DFT results

| Crystal | Symmetry | Method | Remark | Result |
|---|---|---|---|---|
| olivine-type Tm2ZnS4 | - | HSE06 | - | high-frequency relative permittivity 5.23; refractive index (RI) 2.29; Δn 0.015; normal-incidence reflectivity from ε∞ 0.153; clamped-ion polarisability 22.5 Å³ per formula unit |
| SrSnVF6 | P-31c | HSE06 | - | high-frequency relative permittivity 2.63; refractive index (RI) 1.62; Δn 0.023; normal-incidence reflectivity from ε∞ 0.056; clamped-ion polarisability 12.1 Å³ per formula unit |
| Pb2HgCrO6 | P-1 | r2SCAN and r2SCAN+rVV10 | - | high-frequency relative permittivity 5.01; ε_ion 9.60; refractive index (RI) 2.24; Δn 0.232; normal-incidence reflectivity from ε∞ 0.146; clamped-ion polarisability 22.3 Å³ per formula unit |
| BaAg2GeS4 | I222 | HSE06 | - | high-frequency relative permittivity 5.52; refractive index (RI) 2.35; Δn 0.167; normal-incidence reflectivity from ε∞ 0.162; clamped-ion polarisability 27.4 Å³ per formula unit |
| CaHfGeO5 | C2/c | r²SCAN | has imaginary modes | high-frequency relative permittivity 3.53; ε_ion 18.0; refractive index (RI) 1.88; Δn 0.060; normal-incidence reflectivity from ε∞ 0.093; clamped-ion polarisability 11.6 Å³ per formula unit |
| zirconium tungstomolybdate | P3m1 | r2SCAN and r2SCAN+rVV10 | - | high-frequency relative permittivity 3.80; ε_ion 7.39; refractive index (RI) 1.95; Δn 0.149; normal-incidence reflectivity from ε∞ 0.104; clamped-ion polarisability 19.3 Å³ per formula unit |
| YZrF7 | P21 | r²SCAN | - | high-frequency relative permittivity 2.22; ε_ion 5.62; refractive index (RI) 1.49; Δn 0.012; normal-incidence reflectivity from ε∞ 0.039; clamped-ion polarisability 9.63 Å³ per formula unit |
| Cs3AuO | P63/mmc | r2SCAN and r2SCAN+rVV10 | - | high-frequency relative permittivity 4.46; ε_ion 5.40; refractive index (RI) 2.11; Δn 0.118; normal-incidence reflectivity from ε∞ 0.128; clamped-ion polarisability 22.7 Å³ per formula unit |
| CaMn4O6 | P21 | r2SCAN+U and HSE06 | - | high-frequency relative permittivity 4.92; ε_ion 13.2; refractive index (RI) 2.22; Δn 0.338; normal-incidence reflectivity from ε∞ 0.143; clamped-ion polarisability 16.6 Å³ per formula unit |
| SnIr2S5 | P2/m | HSE06 | - | high-frequency relative permittivity 9.09; refractive index (RI) 3.02; Δn 0.427; normal-incidence reflectivity from ε∞ 0.252; clamped-ion polarisability 27.0 Å³ per formula unit |
| BiAlSe3 | Ama2 | r2SCAN and r2SCAN+rVV10 | - | high-frequency relative permittivity 7.56; ε_ion 7.72; refractive index (RI) 2.75; Δn 0.497; normal-incidence reflectivity from ε∞ 0.218; clamped-ion polarisability 23.9 Å³ per formula unit |
| TiSnF6 | C2/c | HSE06 | - | high-frequency relative permittivity 2.82; refractive index (RI) 1.68; Δn 0.053; normal-incidence reflectivity from ε∞ 0.064; clamped-ion polarisability 10.6 Å³ per formula unit |
| Sr2MgZrS5 | Cmc21 | HSE06 | - | high-frequency relative permittivity 5.35; refractive index (RI) 2.31; Δn 0.199; normal-incidence reflectivity from ε∞ 0.157; clamped-ion polarisability 30.2 Å³ per formula unit |
| BaHgGeSe4 | Ama2 | HSE06 | - | high-frequency relative permittivity 6.03; refractive index (RI) 2.46; Δn 0.360; normal-incidence reflectivity from ε∞ 0.177; clamped-ion polarisability 31.3 Å³ per formula unit |